Calculated properties

crystal & space group & system & functional & remark & result \\
\hline
VTa$_{8}$ & I4/mmm, tetragonal & - & PET-OMAD-S (machine-learned potential) & - & B$_{0}$ 175 GPa \\
Cu2ZnHfS4 & I-4 & - & PET-OMat-S (machine-learned potential) & - & B$_{0}$ 74 GPa \\
amorphous B48Al29P14Si9 oxide & - & - & r2SCAN+rVV10 & a learned potential made the glass & P-wave velocity V$_{P}$ 5.21 km/s; transverse sound velocity 3.03 km/s \\
Na$_{4}$RuO$_{5}$ & C2, monoclinic & - & r2SCAN & - & density 3.59 g/cm^3; cohesion energy 3.99 eV per atom \\
Dion–Jacobson CsNdTa$_{2}$O$_{7}$ & P4/mmm, tetragonal & - & r2SCAN & - & formation energy -3.17 eV per atom \\
MgIrAuIn & P4mm, tetragonal & - & r2SCAN & - & B$_{0}$ 124 GPa \\
BeZn$_{3}$Te$_{4}$ & P-43m, cubic & +3% biaxial strain in the (001) plane & r2SCAN & - & frequency of the lowest Γ-point optical mode (negative values denote imaginary frequencies) 60.98 cm^-1; mean high-frequency relative permittivity 7.644; zero-frequency electronic refractive index (directional average) 2.765 \\
Ca$_{11}$Si$_{9}$As$_{16}$ & P1, triclinic & - & r2SCAN + SOC & - & SOC-induced valence-band spin splitting 33 meV; conduction-electron spin splitting 9 meV \\